{"formula": "Na3CrV2Te6", "sg": "C2/m", "xc": "r2SCAN+rVV10", "atomic volume [Å3/atom]": 26}
{"formula": "ZrCuSiP", "sg": "P4/nmm", "case": "positive charge carriers (holes)", "xc": "HSE06 + SOC", "Seebeck coefficient α for a doping density of 1e+21/cm³ at 300 K [uV/K]": -12}
{"formula": "K4CuNi3F12", "sg": "Im-3m", "xc": "r2SCAN+U", "formation energy relative to the convex hull [meV/atom]": 13, "density [g/cm^3]": 4.00}
{"formula": "La2Pt3Zn", "sg": "Fmmm", "xc": "DFT (r2SCAN)", "minimum Pt–Zn interatomic distance [Å]": 2.48, "minimum La–Pt interatomic distance [Å]": 3.08}
{"formula": "Bi4Ge3O12", "sg": "I-43d", "case": "on the r2SCAN structure", "xc": "HSE06 with spin-orbit coupling", "theoretical minimum direct band gap [eV]": 4.52, "measured": "band gap = 4.1 eV (eulytite, 298 K, approximate)"}
{"formula": "CsNaAg2Te2", "sg": "P-3m1", "xc": "DFT (PBEsol)", "c13 [GPa]": 18.72, "c33 [GPa]": 26.07, "c44 [GPa]": 13.49, "ν_H": 0.280, "polycrystalline longitudinal sound velocity [km s⁻¹]": 2.895, "v_t (polycrystal) [km s⁻¹]": 1.602}
{"formula": "C14H20Cl2N4O4", "sg": "P-1", "xc": "r2SCAN+rVV10", "electric field gradient V_zz at Cl [×10²¹ V/m²]": 33.6, "η of the EFG at Cl": 0.22, "absolute value of eQV_zz/h at the chlorine nucleus [MHz]": 66.4, "max. NQR freq. (Cl) [MHz]": 33.5}
{"formula": "PbS", "sg": "P6_3/m", "xc": "r2SCAN+rVV10", "average Bader volume of Pb [Å^3]": 27.3, "average Bader volume of S [Å^3]": 31.4}
{"formula": "LaScPt2Zn2", "sg": "P-3m1", "xc": "DFT (r2SCAN)", "resistivity × MFP, worst axis [×10⁻¹⁶ Ω m²]": 13.9}
{"formula": "zeolite SSZ-24 (SiO2)", "sg": "P6/mcc", "xc": "DFT (r2SCAN)", "electron DOS mass m_de [m0]": 0.66, "conduction-band effective DOS at 300 K [per cm³]": 1.3e+19, "energy separation to the next conduction band [eV]": 0.75, "hole effective mass [m0]": 2.9, "hole DOS effective mass [m0]": 6.1, "effective density of states in the valence band at 300 K [per cm³]": 3.8e+20}
{"formula": "Ge3SbSe6", "sg": "P2_1/m", "xc": "hybrid DFT (HSE06)", "theoretical band-gap energy (incl. SOC) [eV]": 0.00}
{"formula": "LiZnRhF6", "sg": "P4_2nm", "xc": "DFT (r2SCAN)", "Zn 3d electron count per atom (filled states)": 9.9, "barycentre of the filled part of the Zn 3d band referenced to the valence band edge E_v [eV]": -4.41, "Rh 4d electron count per atom (filled states)": 7.0, "barycentre of the filled part of the Rh 4d band referenced to the valence band edge E_v [eV]": -1.72, "F 2p electron count per atom (filled states)": 5.7, "barycentre of the filled part of the F 2p band referenced to the valence band edge E_v [eV]": -4.41}
{"formula": "Pb2(BO3)Br", "sg": "P321", "xc": "DFT (r2SCAN)", "root-mean-square displacement of lead along the c axis at 298 K [Å]": 0.123, "rms displacement of Pb perpendicular to c at 298 K [Å]": 0.114, "root-mean-square displacement of boron along the c axis at 298 K [Å]": 0.136, "rms displacement of B perpendicular to c at 298 K [Å]": 0.099, "root-mean-square displacement of oxygen along the c axis at 298 K [Å]": 0.163, "rms displacement of O perpendicular to c at 298 K [Å]": 0.117}
{"formula": "CsTmCdTe3", "sg": "Cmcm", "case": "at 300 K", "xc": "r2SCAN+rVV10", "κ-weighted median phonon group velocity for transport along the least conductive direction [km s⁻¹]": 0.71, "τ_median of heat carriers along the axis of smallest κ [ps]": 14}
{"formula": "Ca3Th2ZrP6", "sg": "C2/m", "xc": "DFT (r2SCAN)", "absolute value of eQV_zz/h at the zirconium nucleus [MHz]": 1.74, "max. NQR freq. (Zr) [MHz]": 0.467}
{"formula": "V3FePt12", "sg": "P4/mmm", "xc": "DFT (r2SCAN)", "magnetic moment [Bohr magnetons per atom]": 0.6}